Q: What does r2SCAN give for Y₁₀CdAg (#139)?
A: The unit cell volume is 735.9 Å³, the number of atoms in the cell is 24 and the volume per atom is 30.66 Å³.

Q: What does PBEsol+D3 give for Cs₂PbF₂Cl₄ (#139)?
A: The unit cell volume (18 atoms) is 505.0 Å³.